crystal; space group; system; functional; result
cubic double perovskite Pb2ScTaO6; -; hole transport; r2SCAN with spin–orbit coupling; "Seebeck coefficient at 900 K and a carrier concentration of 1e+18 cm⁻³ 811 μV K⁻¹; Seebeck coefficient at 900 K and a carrier concentration of 1e+19 cm⁻³ 613 μV K⁻¹; Seebeck coefficient at 900 K and a carrier concentration of 1e+20 cm⁻³ 417 μV K⁻¹; Seebeck coefficient at 900 K and a carrier concentration of 1e+21 cm⁻³ 236 μV K⁻¹"
FeC6Ge2N6; P-3; -; HSE06+BSE; "energy of the first bright exciton 4.273 eV; n at 589 nm including e–h interaction 2.063"
Nb3Te2; I4/mmm; -; vdW-DF3-opt2; theoretical VBM–CBM gap 0.0 eV
C14H15ClN2OPd; P-1; -; r2SCAN+rVV10; "hole effective mass at 11° from the normal to the ac plane 14 m_e; hole effective mass mh* at 6° from [100] 45 m_e"
Cu2Cr3TaS8; Pmna; -; r2SCAN; "copper electric field gradient (Vzz) -1.85 ×10²¹ V/m²; EFG asymmetry (Cu) 0.19; absolute value of eQV_zz/h at the copper nucleus 9.84 MHz; highest Cu NQR frequency 4.95 MHz; tantalum electric field gradient (Vzz) -2.92 ×10²¹ V/m²; EFG asymmetry (Ta) 0.87"
NaTcCl4; P-1; -; r2SCAN+rVV10; "occupation n_4d per Tc atom 5.4; mean energy of the filled technetium 4d states measured from the valence band edge -2.96 eV; occupation n_3p per Cl atom 5.4; mean energy of the filled chlorine 3p states measured from the valence band edge -2.25 eV"
K2CuF4; I4/mmm; -; HSE06; theoretical VBM–CBM gap 2.8 eV
(130)-oriented Mg2ZnN2 surface; Ibam; -; r2SCAN; E_surf 1.3 J/m2